Task: estimate the r2SCAN+rVV10, against HSE06's band edges result for a hydrogen interstitial in mercury beryllium telluride Hg₃BeTe₄ (P-43m).
Answer: donor level below the CBM 0.16 eV, acceptor CTL w.r.t. VBM 0.77 eV, distance of the deepest charge transition level from the closer band edge 0.16 eV and H⁺ interstitial formation energy at the valence band edge 1.09 eV

Task: estimate the r2SCAN, against HSE06's band edges result for interstitial H in RbK2Tl2In2I7 (I4/mmm).
Answer: donor level below the CBM 1.38 eV, distance of the deepest charge transition level from the closer band edge 1.14 eV and acceptor CTL w.r.t. VBM 1.14 eV

Task: estimate the a hydrogen-like model (on r2SCAN's band mass) result for a hydrogen interstitial in zinc-blende InAs (F-43m) (remark: a hydrogen-like estimate).
Answer: donor level below the CBM 0.00 eV and distance of the deepest charge transition level from the closer band edge 0.00 eV

Q: What does r2SCAN+rVV10, against HSE06's band edges give for interstitial H in Al2SbAs (I-42d)?
A: The donor level below the CBM is 1.15 eV, the acceptor CTL w.r.t. VBM is 0.68 eV, the distance of the deepest charge transition level from the closer band edge is 0.68 eV and the H⁺ interstitial formation energy at the valence band edge is 1.17 eV.